Simulation summary

| crystal | symmetry | method | result |
|---|---|---|---|
| C₁₉H₁₃ClF₂N₂O₂ | P1̄, No. 2 | r2SCAN+rVV10 | C–Cl nearest-neighbor distance 1.73 Å |
| Cs₃H₄Rb | I4/mmm, No. 139 | r2SCAN+rVV10 | Rb–H nearest-neighbor distance 2.97 Å; Cs–H nearest-neighbor distance 3.11 Å |
| Bi₂Hf₆V | P6̄2m, No. 189 | r²SCAN | Hf–V nearest-neighbor distance 2.65 Å; Hf–Bi nearest-neighbor distance 3.04 Å |
| C₂₀H₁₄ClNO₄ | P1̄, No. 2 | r2SCAN+rVV10 | C–H nearest-neighbor distance 1.08 Å; C–O nearest-neighbor distance 1.21 Å; C–N nearest-neighbor distance 1.36 Å; shortest C–C bond length 1.38 Å; C–Cl nearest-neighbor distance 1.74 Å |
| Fe₂Ni₃O₂₄P₆Ti | R3, No. 146 | r2SCAN+U | P–O nearest-neighbor distance 1.50 Å; Ti–O nearest-neighbor distance 1.85 Å; Ni–O nearest-neighbor distance 1.94 Å; Fe–O nearest-neighbor distance 2.02 Å |
| BeH₅K₃ | I4/mcm, No. 140 | r²SCAN | Be–H nearest-neighbor distance 1.46 Å; K–H nearest-neighbor distance 2.66 Å |
| CScTa | Pmmn, No. 59 | r²SCAN | Ta–C nearest-neighbor distance 2.18 Å; Sc–C nearest-neighbor distance 2.25 Å |
| Ba₆Bi₂PS | P2₁/c, No. 14 | r2SCAN+rVV10 | Ba–P nearest-neighbor distance 3.10 Å; Ba–S nearest-neighbor distance 3.11 Å; Ba–Bi nearest-neighbor distance 3.54 Å |
| LiCoUS3 | P21/m | r²SCAN | Co–S nearest-neighbor distance 2.25 Å; Li–S nearest-neighbor distance 2.49 Å; U–S nearest-neighbor distance 2.69 Å |
| Al₂Ga₈La₃Ni | Pmmm, No. 47 | r²SCAN | shortest Ga–Ga bond length 2.45 Å; Ni–Al nearest-neighbor distance 2.50 Å; Ni–Ga nearest-neighbor distance 2.52 Å; La–Ga nearest-neighbor distance 3.20 Å |
| Cu2Ga2Te3Se | C2 | r2SCAN+rVV10 | Cu–Se nearest-neighbor distance 2.41 Å; Ga–Se nearest-neighbor distance 2.46 Å; Cu–Te nearest-neighbor distance 2.55 Å |
| AgBPd₂ | R3̄m, No. 166 | r²SCAN | Pd–B nearest-neighbor distance 2.12 Å; Pd–Ag nearest-neighbor distance 2.87 Å |
| LaPd₆Sb₄ | P6̄m2, No. 187 | r²SCAN | Pd–Sb nearest-neighbor distance 2.63 Å; La–Sb nearest-neighbor distance 3.31 Å |
| B₂CaCoFe | I4̄m2, No. 119 | r²SCAN | Co–B nearest-neighbor distance 1.95 Å; Fe–B nearest-neighbor distance 1.95 Å; Ca–Fe nearest-neighbor distance 3.04 Å |
| O₄ScU | P2₁/c, No. 14 | r2SCAN+U | Sc–O nearest-neighbor distance 2.08 Å; U–O nearest-neighbor distance 2.10 Å |
| AlCaGa₂ | Pnma, No. 62 | r²SCAN | shortest Ga–Ga bond length 2.47 Å; Ga–Al nearest-neighbor distance 2.57 Å; Ca–Ga nearest-neighbor distance 3.12 Å |